DFT results

| Compound | Symmetry | Method | Electron mass within layers [m_e] | Electron density of states mass [m_e] | Effective density of conduction states at 300 K [per cm³] | Distance to the next conduction band [eV] | Hole mass [m_e] | Hole mass within layers [m_e] |
|---|---|---|---|---|---|---|---|---|
| C2H10Li2N2O8S2 | C2/c | r2SCAN+rVV10 | 0.73 | 1.2 | 3.3e+19 | 0.30 | 28 | 25 |
| HoSCl | Pmmn | r2SCAN+rVV10 | 0.73 | 0.90 | 2.2e+19 | 0.14 | 0.55 | 0.37 |
| TlScI4 | C2/m | r2SCAN+rVV10 | 0.87 | 2.9 | 1.2e+20 | 0.74 | 0.60 | 0.47 |
| ScPSe2S2 | P-1 | r2SCAN+rVV10 | 0.78 | 1.9 | 6.6e+19 | 0.55 | 1.5 | 1.4 |